Calculated properties

According to r²SCAN, rhombohedral diboron triselenide (space group R32) has a volume of 32 Å³/atom.
According to r²SCAN, orthorhombic Eu3Pd4P4 (europium palladium phosphide) (space group Pmmm) has a μ0M of 1.14 T and a spin polarization at the Fermi level of 68 %.
At the r2SCAN with HSE06 band edges level, the point defect C(P) in orthorhombic BaP10 (barium phosphide) (space group Cmc21) (site at 0 0.45 0.94, multiplicity 4, Wyckoff letter a) shows a trap level Et − Ev (+1/0) of 0.19 eV, a trap depth Ec − Et (+1/0) of 1.76 eV, a trap level Et − Ev (0/-1) of 0.69 eV and a trap depth Ec − Et (0/-1) of 1.26 eV.
According to r2SCAN and r2SCAN+rVV10, triclinic Y6PdBr10 (yttrium palladium bromide) (space group P-1) has a highest LO frequency of the IR-active modes of 234 cm^-1.
According to r²SCAN, tetragonal Cs2LiCu5Se6 (cesium lithium copper selenide) (space group P-4m2) has an absolute reflectance anisotropy between polarizations at 555 nm of 6 points.
According to r²SCAN, monoclinic Gd(HF)(BF4)2F (space group P21/m) has a hole effective mass along b of 2.5 m_e and a hole effective mass mh* at 2° to the [101] axis of 42 m_e.
According to HSE, triclinic C16H20Cl2NiO10 (space group P-1) has a calculated band-gap energy of 4.3 eV.
According to r²SCAN, orthorhombic intermetallic Pd6Au5Bi (space group Immm) has a palladium 4d occupation number per atom of 9.4, a normalized first moment of the occupied Pd 4d projected density of states about EF of -2.39 eV, a gold 5d occupation number per atom of 9.7, a normalized first moment of the occupied Au 5d projected density of states about EF of -4.00 eV, a bismuth 6s occupation number per atom of 1.7 and a normalized first moment of the occupied Bi 6s projected density of states about EF of -11.47 eV.